DFT results

Valence-band holes in triclinic C<sub>6</sub>H<sub>6</sub>KNaO<sub>7</sub> (space group P-1, triclinic) was studied in r2SCAN with spin–orbit coupling, where its Seebeck coefficient at 900 K (doping 1e+18 per cm³) equals 792 μV/K, its Seebeck coefficient at 900 K (doping 1e+19 per cm³) equals 594 μV/K, its Seebeck coefficient at 900 K (doping 1e+20 per cm³) equals 395 μV/K and its Seebeck coefficient at 900 K (doping 1e+21 per cm³) equals 194 μV/K.
Within HSE06 with spin–orbit coupling, holes in CaTiGeO5 (space group C2/c) is found to have a Seebeck coefficient at 900 K (doping 1e+18 per cm³) of 840 μV/K, a Seebeck coefficient at 900 K (doping 1e+19 per cm³) of 642 μV/K, a Seebeck coefficient at 900 K (doping 1e+20 per cm³) of 443 μV/K and a Seebeck coefficient at 900 K (doping 1e+21 per cm³) of 245 μV/K.
Conduction electrons in orthorhombic Al<sub>2</sub>SnO<sub>5</sub> (space group Cmcm, orthorhombic) was studied in r2SCAN with spin–orbit coupling, where its Seebeck coefficient at 900 K (doping 1e+18 per cm³) equals -524 μV/K, its Seebeck coefficient at 900 K (doping 1e+19 per cm³) equals -328 μV/K and its Seebeck coefficient at 900 K (doping 1e+20 per cm³) equals -148 μV/K.
Within r2SCAN with spin–orbit coupling, valence-band holes in orthorhombic LiB<sub>6</sub>C (space group Amm2, orthorhombic) is found to have a Seebeck coefficient at 900 K (doping 1e+18 per cm³) of 709 μV/K, a Seebeck coefficient at 900 K (doping 1e+19 per cm³) of 511 μV/K, a Seebeck coefficient at 900 K (doping 1e+20 per cm³) of 318 μV/K and a Seebeck coefficient at 900 K (doping 1e+21 per cm³) of 161 μV/K.
Electrons in Ba2ZrSe2S2 (space group I4/mmm) was studied in HSE06 with spin–orbit coupling, where its Seebeck coefficient at 900 K (doping 1e+18 per cm³) equals -528 μV/K, its Seebeck coefficient at 900 K (doping 1e+19 per cm³) equals -345 μV/K and its Seebeck coefficient at 900 K (doping 1e+20 per cm³) equals -150 μV/K.
Conduction electrons in monoclinic Mg<sub>3</sub>PtO<sub>2</sub>(BO<sub>3</sub>)<sub>2</sub> (space group C2/m, monoclinic) was studied in r2SCAN with spin–orbit coupling (remark: The electrons are so heavy that they may hop rather than move in bands, which the calculation assumes), where its Seebeck coefficient at 900 K (doping 1e+18 per cm³) equals -855 μV/K, its Seebeck coefficient at 900 K (doping 1e+19 per cm³) equals -657 μV/K, its Seebeck coefficient at 900 K (doping 1e+20 per cm³) equals -458 μV/K and its Seebeck coefficient at 900 K (doping 1e+21 per cm³) equals -256 μV/K.
Holes in PbSbO2Cl (space group Cmcm) was studied in HSE06 with spin–orbit coupling, where its Seebeck coefficient at 900 K (doping 1e+18 per cm³) equals 720 μV/K, its Seebeck coefficient at 900 K (doping 1e+19 per cm³) equals 522 μV/K, its Seebeck coefficient at 900 K (doping 1e+20 per cm³) equals 325 μV/K and its Seebeck coefficient at 900 K (doping 1e+21 per cm³) equals 144 μV/K.
Within r2SCAN with spin–orbit coupling, valence-band holes in tetragonal YInWO<sub>6</sub> (space group P4<sub>2</sub>nm, tetragonal) is found to have a Seebeck coefficient at 900 K (doping 1e+18 per cm³) of 748 μV/K, a Seebeck coefficient at 900 K (doping 1e+19 per cm³) of 550 μV/K, a Seebeck coefficient at 900 K (doping 1e+20 per cm³) of 353 μV/K and a Seebeck coefficient at 900 K (doping 1e+21 per cm³) of 168 μV/K.
Conduction electrons in monoclinic La<sub>2</sub>Ta<sub>2</sub>O<sub>7</sub>F<sub>2</sub> (space group C2/m, monoclinic) was studied in r2SCAN with spin–orbit coupling, where its Seebeck coefficient at 900 K (doping 1e+18 per cm³) equals -771 μV/K, its Seebeck coefficient at 900 K (doping 1e+19 per cm³) equals -573 μV/K, its Seebeck coefficient at 900 K (doping 1e+20 per cm³) equals -374 μV/K and its Seebeck coefficient at 900 K (doping 1e+21 per cm³) equals -170 μV/K.
Conduction electrons in rhombohedral InSnTe (space group R-3m, rhombohedral) was studied in HSE06 with spin–orbit coupling, where its Seebeck coefficient at 900 K (doping 1e+18 per cm³) equals -127 μV/K, its Seebeck coefficient at 900 K (doping 1e+19 per cm³) equals -178 μV/K and its Seebeck coefficient at 900 K (doping 1e+20 per cm³) equals -159 μV/K.
Holes in Ca2PtO4 (space group Pbam) was studied in r2SCAN with spin–orbit coupling (remark: The undoped crystal's own electrons and holes change the coefficient by 10 μV/K or more up to 10¹⁸ per cm³ at 900 K, and the second set's often at heavier doping and lower temperature too. Those values hang on the gap, and on giving electrons and holes the same relaxation time. r2SCAN usually makes a gap too narrow. HSE06 gives these bands a gap of 2.85 eV), where its Seebeck coefficient at 900 K (doping 1e+18 per cm³) equals 760 μV/K, its Seebeck coefficient at 900 K (doping 1e+19 per cm³) equals 586 μV/K, its Seebeck coefficient at 900 K (doping 1e+20 per cm³) equals 388 μV/K and its Seebeck coefficient at 900 K (doping 1e+21 per cm³) equals 193 μV/K.
Within HSE06 with spin–orbit coupling, valence-band holes in wurtz-stannite Cu<sub>2</sub>HgSiS<sub>4</sub> is found to have a Seebeck coefficient at 900 K (doping 1e+18 per cm³) of 742 μV/K, a Seebeck coefficient at 900 K (doping 1e+19 per cm³) of 544 μV/K, a Seebeck coefficient at 900 K (doping 1e+20 per cm³) of 348 μV/K and a Seebeck coefficient at 900 K (doping 1e+21 per cm³) of 171 μV/K.
Within r2SCAN with spin–orbit coupling, valence-band holes in orthorhombic Rb<sub>2</sub>LiAlBi<sub>2</sub> (space group Ibam, orthorhombic) (remark: The undoped crystal's own electrons and holes change the coefficient by 10 μV/K or more up to 10¹⁸ per cm³ at 600 K and up to 10¹⁹ at 900 K, and the second set's often at heavier doping and lower temperature too. Those values hang on the gap, and on giving electrons and holes the same relaxation time. r2SCAN usually makes a gap too narrow. HSE06 gives these bands a gap of 0.55 eV) is found to have a Seebeck coefficient at 900 K (doping 1e+18 per cm³) of 79 μV/K, a Seebeck coefficient at 900 K (doping 1e+19 per cm³) of 321 μV/K, a Seebeck coefficient at 900 K (doping 1e+20 per cm³) of 177 μV/K and a Seebeck coefficient at 900 K (doping 1e+21 per cm³) of 72 μV/K.
Within HSE06 with spin–orbit coupling, conduction electrons in orthorhombic Na<sub>2</sub>S·5H<sub>2</sub>O (space group Cmcm, orthorhombic) is found to have a Seebeck coefficient at 900 K (doping 1e+18 per cm³) of -527 μV/K, a Seebeck coefficient at 900 K (doping 1e+19 per cm³) of -331 μV/K and a Seebeck coefficient at 900 K (doping 1e+20 per cm³) of -150 μV/K.
Within HSE06 with spin–orbit coupling, valence-band holes in orthorhombic WO<sub>3</sub> (space group Pnma, orthorhombic) is found to have a Seebeck coefficient at 900 K (doping 1e+18 per cm³) of 898 μV/K, a Seebeck coefficient at 900 K (doping 1e+19 per cm³) of 700 μV/K, a Seebeck coefficient at 900 K (doping 1e+20 per cm³) of 501 μV/K and a Seebeck coefficient at 900 K (doping 1e+21 per cm³) of 303 μV/K.
Within r2SCAN with spin–orbit coupling, valence-band holes in vlodavetsite (Ca<sub>2</sub>Al(SO<sub>4</sub>)<sub>2</sub>ClF<sub>2</sub>·4H<sub>2</sub>O) (remark: The holes are so heavy that they may hop rather than move in bands, which the calculation assumes) is found to have a Seebeck coefficient at 900 K (doping 1e+18 per cm³) of 848 μV/K, a Seebeck coefficient at 900 K (doping 1e+19 per cm³) of 650 μV/K, a Seebeck coefficient at 900 K (doping 1e+20 per cm³) of 451 μV/K and a Seebeck coefficient at 900 K (doping 1e+21 per cm³) of 254 μV/K.
Within r2SCAN with spin–orbit coupling, conduction electrons in rhombohedral ordered Hf<sub>0.25</sub>Zr<sub>0.75</sub>S<sub>2</sub> (space group R-3m, rhombohedral) (remark: The undoped crystal's own electrons and holes change the coefficient by 10 μV/K or more up to 10¹⁸ per cm³ at 900 K, and the second set's often at heavier doping and lower temperature too. Those values hang on the gap, and on giving electrons and holes the same relaxation time. r2SCAN usually makes a gap too narrow. HSE06 gives these bands a gap of 1.60 eV) is found to have a Seebeck coefficient at 900 K (doping 1e+18 per cm³) of -635 μV/K, a Seebeck coefficient at 900 K (doping 1e+19 per cm³) of -499 μV/K, a Seebeck coefficient at 900 K (doping 1e+20 per cm³) of -305 μV/K and a Seebeck coefficient at 900 K (doping 1e+21 per cm³) of -131 μV/K.
Within r2SCAN with spin–orbit coupling, electrons in AlTaO4 (space group C2/m) is found to have a Seebeck coefficient at 900 K (doping 1e+18 per cm³) of -746 μV/K, a Seebeck coefficient at 900 K (doping 1e+19 per cm³) of -547 μV/K, a Seebeck coefficient at 900 K (doping 1e+20 per cm³) of -350 μV/K and a Seebeck coefficient at 900 K (doping 1e+21 per cm³) of -159 μV/K.
Within r2SCAN with spin–orbit coupling, valence-band holes in monoclinic NaAsS<sub>2</sub> (space group P2<sub>1</sub>/c, monoclinic) is found to have a Seebeck coefficient at 900 K (doping 1e+18 per cm³) of 777 μV/K, a Seebeck coefficient at 900 K (doping 1e+19 per cm³) of 582 μV/K, a Seebeck coefficient at 900 K (doping 1e+20 per cm³) of 385 μV/K and a Seebeck coefficient at 900 K (doping 1e+21 per cm³) of 193 μV/K.
Within r2SCAN with spin–orbit coupling, valence-band holes in trigonal La<sub>2</sub>GeI<sub>2</sub> (space group P-3m1, trigonal) (remark: The undoped crystal's own electrons and holes change the coefficient by 10 μV/K or more up to 10¹⁹ per cm³ at 600 K and up to 10²⁰ at 900 K, and the second set's often at heavier doping and lower temperature too. Those values, of which some even have their sign reversed, hang on the gap, and on giving electrons and holes the same relaxation time. r2SCAN usually makes a gap too narrow. HSE06 gives these bands a gap of 0.55 eV) is found to have a Seebeck coefficient at 900 K (doping 1e+18 per cm³) of -208 μV/K, a Seebeck coefficient at 900 K (doping 1e+19 per cm³) of -144 μV/K, a Seebeck coefficient at 900 K (doping 1e+20 per cm³) of 280 μV/K and a Seebeck coefficient at 900 K (doping 1e+21 per cm³) of 193 μV/K.
Conduction electrons in tetragonal ordered AlSb<sub>0.5</sub>As<sub>0.5</sub> (space group P-4m2, tetragonal) was studied in HSE06 with spin–orbit coupling, where its Seebeck coefficient at 900 K (doping 1e+18 per cm³) equals -482 μV/K, its Seebeck coefficient at 900 K (doping 1e+19 per cm³) equals -294 μV/K and its Seebeck coefficient at 900 K (doping 1e+20 per cm³) equals -157 μV/K.
Within r2SCAN with spin–orbit coupling, electrons in Ga2TiO5 (space group Cmcm) is found to have a Seebeck coefficient at 900 K (doping 1e+18 per cm³) of -752 μV/K, a Seebeck coefficient at 900 K (doping 1e+19 per cm³) of -554 μV/K, a Seebeck coefficient at 900 K (doping 1e+20 per cm³) of -359 μV/K and a Seebeck coefficient at 900 K (doping 1e+21 per cm³) of -186 μV/K.
Within HSE06 with spin–orbit coupling, conduction electrons in alpha-ZnP<sub>2</sub>O<sub>6</sub> is found to have a Seebeck coefficient at 900 K (doping 1e+18 per cm³) of -539 μV/K, a Seebeck coefficient at 900 K (doping 1e+19 per cm³) of -342 μV/K and a Seebeck coefficient at 900 K (doping 1e+20 per cm³) of -160 μV/K.
Conduction electrons in orthorhombic RbY<sub>2</sub>CuS<sub>4</sub> (space group Cmcm, orthorhombic) was studied in r2SCAN with spin–orbit coupling, where its Seebeck coefficient at 900 K (doping 1e+18 per cm³) equals -622 μV/K, its Seebeck coefficient at 900 K (doping 1e+19 per cm³) equals -431 μV/K, its Seebeck coefficient at 900 K (doping 1e+20 per cm³) equals -238 μV/K and its Seebeck coefficient at 900 K (doping 1e+21 per cm³) equals -73 μV/K.
Conduction electrons in tetragonal SrCuNb<sub>2</sub>O<sub>6</sub>F (space group I-4m2, tetragonal) was studied in HSE06 with spin–orbit coupling, where its Seebeck coefficient at 900 K (doping 1e+18 per cm³) equals -638 μV/K, its Seebeck coefficient at 900 K (doping 1e+19 per cm³) equals -445 μV/K, its Seebeck coefficient at 900 K (doping 1e+20 per cm³) equals -247 μV/K and its Seebeck coefficient at 900 K (doping 1e+21 per cm³) equals -67 μV/K.
Valence-band holes in orthorhombic inverse perovskite Sr<sub>3</sub>SiO was studied in HSE06 with spin–orbit coupling, where its Seebeck coefficient at 900 K (doping 1e+18 per cm³) equals 354 μV/K, its Seebeck coefficient at 900 K (doping 1e+19 per cm³) equals 401 μV/K, its Seebeck coefficient at 900 K (doping 1e+20 per cm³) equals 216 μV/K and its Seebeck coefficient at 900 K (doping 1e+21 per cm³) equals 69 μV/K.
Within HSE06 with spin–orbit coupling, holes in Ag6TeO6 (space group R-3) is found to have a Seebeck coefficient at 900 K (doping 1e+18 per cm³) of 667 μV/K, a Seebeck coefficient at 900 K (doping 1e+19 per cm³) of 600 μV/K, a Seebeck coefficient at 900 K (doping 1e+20 per cm³) of 403 μV/K and a Seebeck coefficient at 900 K (doping 1e+21 per cm³) of 203 μV/K.
Valence-band holes in Ruddlesden–Popper Nd<sub>2</sub>Ti<sub>2</sub>O<sub>5</sub>S<sub>2</sub> was studied in r2SCAN with spin–orbit coupling (remark: The undoped crystal's own electrons and holes change the coefficient by 10 μV/K or more up to 10¹⁸ per cm³ at 900 K, and the second set's often at heavier doping and lower temperature too. Those values hang on the gap, and on giving electrons and holes the same relaxation time. r2SCAN usually makes a gap too narrow. In the DFT code and without spin-orbit coupling, HSE06 gives these bands a gap of 2.02 eV), where its Seebeck coefficient at 900 K (doping 1e+18 per cm³) equals 595 μV/K, its Seebeck coefficient at 900 K (doping 1e+19 per cm³) equals 459 μV/K, its Seebeck coefficient at 900 K (doping 1e+20 per cm³) equals 272 μV/K and its Seebeck coefficient at 900 K (doping 1e+21 per cm³) equals 146 μV/K.
Within r2SCAN with spin–orbit coupling, electrons in K4CdBr6 (space group R-3c) is found to have a Seebeck coefficient at 900 K (doping 1e+18 per cm³) of -539 μV/K, a Seebeck coefficient at 900 K (doping 1e+19 per cm³) of -342 μV/K and a Seebeck coefficient at 900 K (doping 1e+20 per cm³) of -159 μV/K.
Valence-band holes in cubic NbRhGe (space group F-43m, cubic) was studied in r2SCAN with spin–orbit coupling (remark: The undoped crystal's own electrons and holes change the coefficient by 10 μV/K or more up to 10¹⁹ per cm³ at 900 K, and the second set's often at heavier doping and lower temperature too. Those values hang on the gap, and on giving electrons and holes the same relaxation time. HSE06 gives these bands a gap of 1.33 eV), where its Seebeck coefficient at 900 K (doping 1e+18 per cm³) equals 190 μV/K, its Seebeck coefficient at 900 K (doping 1e+19 per cm³) equals 595 μV/K, its Seebeck coefficient at 900 K (doping 1e+20 per cm³) equals 418 μV/K and its Seebeck coefficient at 900 K (doping 1e+21 per cm³) equals 238 μV/K.
Within r2SCAN with spin–orbit coupling, valence-band holes in monoclinic Zn<sub>2</sub>Sn<sub>2</sub>SbP<sub>3</sub> (space group C2, monoclinic) (remark: The undoped crystal's own electrons and holes change the coefficient by 10 μV/K or more up to 10¹⁸ per cm³ at 900 K, and the second set's often at heavier doping and lower temperature too. Those values hang on the gap, and on giving electrons and holes the same relaxation time. r2SCAN usually makes a gap too narrow. HSE06 gives these bands a gap of 1.00 eV) is found to have a Seebeck coefficient at 900 K (doping 1e+18 per cm³) of 322 μV/K, a Seebeck coefficient at 900 K (doping 1e+19 per cm³) of 417 μV/K, a Seebeck coefficient at 900 K (doping 1e+20 per cm³) of 243 μV/K and a Seebeck coefficient at 900 K (doping 1e+21 per cm³) of 110 μV/K.
Conduction electrons in rhombohedral ordered Mg<sub>0.75</sub>Zn<sub>0.25</sub>O (space group R-3m, rhombohedral) was studied in r2SCAN with spin–orbit coupling, where its Seebeck coefficient at 900 K (doping 1e+18 per cm³) equals -512 μV/K, its Seebeck coefficient at 900 K (doping 1e+19 per cm³) equals -316 μV/K and its Seebeck coefficient at 900 K (doping 1e+20 per cm³) equals -139 μV/K.